At the PBEsol+DMFT level, the (111) facet of Co [Fm-3m] (10.0 Å film) shows a Sommerfeld coefficient γ of 14.20 mJ/(mol K²). According to PBEsol+DMFT, MoTa5 [Cmmm] has a Sommerfeld coefficient γ of 15.858 mJ/(mol K²). According to PBEsol+DMFT, the (100) surface of LaRhPF [P4/nmm] (5.8 Å film) has a Sommerfeld coefficient γ of 6.440 mJ/(mol K²). At the PBEsol+DMFT level, HfTi2P4 [Immm] shows a Sommerfeld coefficient γ of 9.359 mJ/(mol K²). At the PBEsol+DMFT level, NbHfSe2Te2 [C2/m] (-0.5% biaxial strain in the (100) plane) shows a Sommerfeld coefficient γ of 8.532 mJ/(mol K²). At the PBEsol+DMFT level, AgFeSnSe4 [Imma] shows a Sommerfeld coefficient γ of 31.668 mJ/(mol K²). According to PBEsol+DMFT, W2NbSi6 [Fmmm] has a Sommerfeld coefficient γ of 5.814 mJ/(mol K²). At the PBEsol+DMFT level, anti-CdI2-type Ti2O [P-3m1] (+2.25% shear strain between [0001] and [1-100]) shows a Sommerfeld coefficient γ of 3.045 mJ/(mol K²).